DFT results

Q: What does the study of a defect in HSE06 (with r²SCAN+rVV10's lattice and size correction) give for Se_As in Be4As2O (R-3)?
A: The HSE06 depth of the Se donor level below the CBM is 0.78 eV, the acceptor transition level of the defect above the valence band maximum (HSE06) is 1.58 eV and the ionisation energy of the defect's deepest level with respect to the nearer band edge (HSE06) is 0.78 eV.